Computed values

Within r2SCAN, Ta5Mo4Au [P4/mmm] is found to have an elastic modulus c11 of 352 GPa, an elastic modulus c12 of 179 GPa, an elastic modulus c13 of 166 GPa, an elastic modulus c33 of 340 GPa, an elastic modulus c44 of 59.2 GPa and an elastic modulus c66 of 53.9 GPa.

Within PBEsol, Si_Ti⁰ (site 2 of 4) in Ti4RuNi3Si4 [Pm] (24-atom cell, from the pure elements) is found to have a defect formation enthalpy ΔHf of 2.3 eV.

Within r2SCAN+rVV10 with HSE06 band edges, H_i in anti-CdCl2-type cesium monoxide [R-3m] (in the growth that favours it most) (remark: further charges may be stable) is found to have a defect formation energy E^f for a mid-gap Fermi level of -0.26 eV.

orthorhombic antimony(III) selenide [Pnma] (-3% biaxial strain in the (010) plane, other dimensions held) was studied in HSE06+D3, where its lowest q = 0 optical phonon frequency ν_opt (minus sign if imaginary) equals 20.93 cm-1.

La2PtO4 [I4/mmm] was studied in Meep, on r2SCAN, where its contrast of the reticle's dense line/space pattern equals 99.9 % and its mask's best-focus shift between two pitches equals 9.1 nm.

Within r2SCAN+D4, honeycomb sodium iridate is found to have a V/N of 11 Å3/atom.

MnFe6Ge [P-6m2] was studied in r2SCAN, where its imaginary part of the interband dielectric function at 0.5 eV equals 81, its imaginary part of the interband dielectric function at 0.75 eV equals 51, its imaginary part of the interband dielectric function at 1 eV equals 34, its imaginary part of the interband dielectric function at 1.25 eV equals 30, its imaginary part of the interband dielectric function at 1.5 eV equals 27 and its imaginary part of the interband dielectric function at 2 eV equals 31.

Within r2SCAN, CuS on AlGaN2(0001) is found to have a specific interface energy γi of 0.93 J/m².

K4CdNp3O12 [Im-3m] was studied in r2SCAN+U, where its per-atom electron population of the occupied K(3p) states equals 6.0, its centroid of the occupied K 3p PDOS (E_VBM = 0) equals -11.85 eV, its per-atom electron population of the occupied Cd(4d) states equals 9.9, its centroid of the occupied Cd 4d PDOS (E_VBM = 0) equals -6.72 eV, its per-atom electron population of the occupied Np(6d) states equals 1.7 and its centroid of the occupied Np 6d PDOS (E_VBM = 0) equals -3.18 eV.

Within r2SCAN+rVV10, CuZn2GaTe4 [I-42m] is found to have an elastic shear modulus of 27 GPa and a Young's modulus of 69 GPa.

Within r2SCAN+U, Mg6ZnCoO8 [P4/mmm] is found to have a hole effective mass mh* in the (001) plane of 2.8 m_0.

hexagonal tantalum heminitride [P-31m] was studied in r2SCAN, where its rms electron speed at EF equals 0.53 ×10⁶ m/s, its ħω_ln equals 16 meV, its α²F(ω)/ω-weighted RMS phonon energy equals 24 meV, its product λ⟨ω²⟩ of electron-phonon coupling strength and mean-square phonon energy equals 240 meV², its phonon energy at which the cumulative electron-phonon coupling λ(ω) reaches half its total equals 15 meV and its energy of the highest-frequency phonon mode equals 78 meV.

Within r2SCAN+D3(BJ), SnO2 [P-3m1] is found to have a lowest q = 0 optical phonon frequency ν_opt (minus sign if imaginary) of 422.0 cm-1.

Within r2SCAN, MnCo [Pm-3m] is found to have a ΔHf of -0.1 eV/atom.

Within r2SCAN+rVV10, a rhombohedral RbErS2(0001)/cubic Ge(100) stack, fit 2 is found to have a work of separation of 0.401 J/m², a closest atomic contact across the interface of 3.56 angstrom and an interface dipole potential step ΔV of -3.29 eV.

A nearest-neighbor B_Si–F_i pair in zinc-blende SiGe (an ordered alloy) was studied in r2SCAN (remark: B_Si–F_i can rearrange into a lower defect), where its metastable (-1/-2) charge transition level above the VBM equals 0.40 eV.

Li3Cu2FeO6 [C2/m] was studied in r2SCAN+U, where its calculated direct band gap equals 0.96 eV.

CoAl2 [I4/mmm] was studied in r2SCAN, where its ωp equals 4.24 eV, its root-mean-square Fermi velocity equals 7.29 ×10⁵ m/s, its figure of merit ρ0λ equals 26.3 ×10⁻¹⁶ Ω m², its minimum plasma frequency equals 3.33 eV, its largest principal plasma frequency equals 4.62 eV and its resistivity × MFP along the best axis equals 22.4 ×10⁻¹⁶ Ω m².

Within r2SCAN+U, CdCoPu2O8 [Cmmm] is found to have a ΔHf of -2.2 eV/atom.

a cubic CdTe(110)/cubic AlP(110) stack was studied in r2SCAN+rVV10, where its work of separation equals 0.579 J/m², its closest atomic contact across the interface equals 2.48 angstrom and its interface dipole potential step ΔV equals -0.502 eV.

sodium tetraiodoindate (NaInI4) [P21/c] was studied in r2SCAN+rVV10, where its CBM effective mass equals 1.40 m_0.

InScAl3N5 [R3m] (+1.2% uniaxial strain along [0001]) was studied in r2SCAN, where its a-axis length equals 3.234 angstrom, its length of lattice vector c equals 40.69 angstrom, its calculated density equals 4.200 g/cc, its average nearest-neighbor distance equals 1.949 angstrom, its shortest Sc nearest-neighbour distance equals 2.035 angstrom and its longest Sc–neighbour distance in the first coordination sphere equals 2.152 angstrom.

Within r2SCAN, Fe4Ni3Pt4 [Immm] is found to have an elastic shear modulus of 76.1 GPa, a Young's modulus of 204 GPa, a Poisson's ratio (μ) of 0.34, a calculated density of 13.7 g/cc, a bulk modulus of 212 GPa and an elastic anisotropy (universal index) of 1.2.

Within r2SCAN, Sc3RuGa2AlGe2 [Amm2] is found to have a ΔHf of -0.8 eV/atom.

P21/m HfTe3(10-1) on F-43m BN(110) was studied in r2SCAN+rVV10 (remark: this method failed a lab check: work of separation), where its work of separation equals 0.38 J/m².

a-Al0.75W0.25 was studied in r2SCAN (remark: a learned potential made the glass; some cells are partly ordered; this method failed its lab check), where its total thermal conductivity at 300 K equals 3.20 W m⁻¹ K⁻¹, its electronic thermal conductivity at 300 K equals 2.64 W m⁻¹ K⁻¹ and its lattice component of the thermal conductivity at 300 K equals 0.56 W m⁻¹ K⁻¹.

Within r2SCAN with HSE06 band edges, Cl_O in HgCdO2 [R-3m] is found to have a (+1/0) charge transition level above the VBM of 1.85 eV and a (+1/0) charge transition level below the CBM of 0.06 eV.

Within r2SCAN, Mn3Zn11 [Immm] is found to have a bulk modulus B of 88 GPa.

TaV7 [I4/mmm] (at 12 GPa) was studied in r2SCAN, where its V/N equals 13 Å3/atom.

Within r2SCAN, Hf3Ir2Zn [Cmmm] (remark: metallic, and in good metals electrons carry most of the heat) is found to have a ratio of bulk modulus to shear modulus of 2.99, a speed of longitudinal sound waves of 4.11 km/s, a speed of sound (transverse waves) of 1.98 km/s, a mean sound speed of 2.22 km/s, a TD of 255 K and a κL,min of 0.67 W m⁻¹ K⁻¹.

V_O⁰ in LaInOSe2 [Aem2] (O-rich) was studied in r2SCAN, where its unrelaxed defect formation energy equals 6.19 eV and its net moment change equals 0.0 μ_B.

Within r2SCAN, KLu2CuS4 [Cmcm] is found to have an energy above the hull (EAH) of 0.0 meV/atom, a cohesive energy per atom of 5.02 eV/atom and a calculated density of 5.57 g/cc.